MACE-MPA-0 (machine-learned potential) predicts that Ni2Si (Pnma) has a cell volume V of 131.4 Å³ and a number of formula units Z of 4. HSEsol predicts that Sr7HgSc16Se32 (C2/m) has a unit cell volume of 2936 Å³, a number of atoms in the cell of 112 and a volume per atom of 26.21 Å³. MACE-MPA-0 (machine-learned potential) predicts that Au3Ag2Cu2Al2 (P3m1) has a unit cell volume (9 atoms) of 143.2 Å³. DFT-PBEsol gives AgInGe2O6 (R3, no. 146) a cell volume V (hexagonal axes) of 317.2 Å³ and a number of formula units Z of 3.